* Ca2AgSb [Fm-3m]: DFT-PBEsol unit-cell volume (16 atoms) 410.0 Å³
* tetragonal YAlO2S [P4mm, #99]: DFT (LDA) unit-cell volume 69.87 Å³, number of formula units Z 1